Calculated properties

At the DFT (r2SCAN) level, Er2Fe14Co3 [P6_3/mmc] shows a volume of the conventional unit cell (38 atoms) of 510.0 Å³ and a volume per atom of 13.42 Å³.
At the DFT-PBEsol level, ordered In3Se0.5S1.5 [Pm] shows a volume of the conventional unit cell of 243.4 Å³ and a number of atoms in the cell of 10.
According to DFT (r2SCAN), CoGaAl [P4_2/mmc] has a volume of the conventional unit cell (Z = 2) of 87.19 Å³.
According to r2SCAN+rVV10, In3BiTe [P2_1/m] has a volume of the conventional unit cell (Z = 2) of 318.5 Å³.
At the PET-OMat-S (machine-learned potential) level, ordered Mg0.25Hg0.75S0.25Te0.75 [Amm2] shows a volume of the conventional unit cell of 539.0 Å³ and a number of atoms in the cell of 16.
At the DFT-PBE level, Cs2HfCl6 [Fm-3m] shows a volume of the conventional unit cell of 1243 Å³ and a number of formula units Z of 4.
According to r2SCAN+D3(BJ)-ATM, Sc4Se3O4 [Amm2] has a volume of the conventional unit cell (22 atoms) of 333.3 Å³ and a volume per atom of 15.15 Å³.
According to SevenNet-0 (machine-learned potential), ScInAl2O6 [R3] has a volume of the conventional unit cell (hexagonal axes, Z = 3) of 309.5 Å³.
According to DFT (r2SCAN), NiTiO3 [R3c] (remark: not the ground state) has a volume of the conventional unit cell (hexagonal axes) of 299.9 Å³, a number of formula units Z of 6 and a volume per atom of 9.996 Å³.
According to DFT (LDA), FeIr2Rh [I-4m2] has a volume of the conventional unit cell (Z = 2) of 103.1 Å³.
At the DFT-PBEsol level, RbKZn2Sb2 [P-3m1] shows a volume of the conventional unit cell of 187.5 Å³ and a number of formula units Z of 1.
At the OFR2 level, PrNi5 [P6/mmm] shows a volume of the conventional unit cell (Z = 1) of 81.84 Å³.
According to PET-OMat-S (machine-learned potential), PbGeSSe [Pmm2] has a volume of the conventional unit cell of 106.9 Å³, a number of atoms in the cell of 4 and a volume per atom of 26.73 Å³.
At the BLYP level, Ti3NbCu2 [P4/mmm] shows a volume of the conventional unit cell (Z = 1) of 96.48 Å³ and a volume per atom of 16.08 Å³.
According to hybrid DFT (HSE06), Be2Zn3S5 [R3m] has a volume of the conventional unit cell (hexagonal axes, Z = 3) of 531.2 Å³.
According to DFT (r2SCAN), RhPt6Zn [P4/mmm] has a volume of the conventional unit cell (8 atoms) of 119.2 Å³.
At the SevenNet-0 (machine-learned potential) level, AgAuTl2O4 [P-6m2] shows a volume of the conventional unit cell of 137.0 Å³, a number of atoms in the cell of 8 and a volume per atom of 17.13 Å³.
At the r2SCAN+rVV10 level, CdAu2Br8 [C2/c] shows a volume of the conventional unit cell of 1344 Å³ and a number of formula units Z of 4.
According to Hartree-Fock, ordered TiSe0.75S0.25 [C2] has a volume of the conventional unit cell (16 atoms) of 367.9 Å³.
At the MS-B86bl level, HfTiRu6C [F-43m] shows a volume of the conventional unit cell (Z = 4) of 489.8 Å³.
At the PBEsol+D3(BJ) level, Lu2O3 [R3m] shows a volume of the conventional unit cell (hexagonal axes, Z = 3) of 207.2 Å³ and a volume per atom of 13.82 Å³.
According to DFT (r2SCAN), Ni24Ru3OsZn4 [Amm2] has a volume of the conventional unit cell (64 atoms) of 719.4 Å³.
At the r2SCAN+D3(BJ)-ATM level, Rb3Tl2InO6 [C2/m] shows a volume of the conventional unit cell (Z = 2) of 389.6 Å³.
At the DFT-PBEsol level, PbGe2Se3 [Immm] shows a volume of the conventional unit cell of 286.3 Å³ and a number of atoms in the cell of 12.